Simulation summary

Calculations on BaRh2F12 (No. 2) with r2SCAN+rVV10 yield a distance to the convex hull of 0.0 meV per atom, a cohesive energy of 3.81 eV atom⁻¹ and a volumetric mass density of 4.74 g/cm3.

With r2SCAN meta-GGA, we obtain for zeolite SSZ-24 (SiO2) (No. 192) a distance to the convex hull of 21 meV per atom, a cohesive energy of 6.45 eV atom⁻¹ and a volumetric mass density of 1.70 g/cm3. As measured, SiO2 (hexagonal quartz-like) has a density of 2.65 g/cm³. As measured, SiO2 (α-quartz, P3121) has a cohesive energy of 6.41 eV per atom.

With r2SCAN+rVV10, we obtain for Cs4U3NpS12 (Im-3m) a distance to the convex hull of 0.0 meV per atom, a cohesive energy of 4.79 eV atom⁻¹, a volumetric mass density of 5.44 g/cm3 and a spin-orbit-corrected formation energy per atom of -1.658 eV atom⁻¹.

With r2SCAN+rVV10, we obtain for NaSrScCl6 (No. 163) a distance to the convex hull of 32 meV per atom, a cohesive energy of 4.23 eV atom⁻¹ and a volumetric mass density of 2.53 g/cm3.